Calculated properties

When Hf4GaSiC2 [No. 187] is calculated with DFT (r2SCAN), the mean atoms-in-molecules (AIM) charge on Hf is 1.70 e, the mean atoms-in-molecules (AIM) charge on Ga is -1.11 e, the mean atoms-in-molecules (AIM) charge on Si is -1.21 e and the mean atoms-in-molecules (AIM) charge on C is -2.23 e.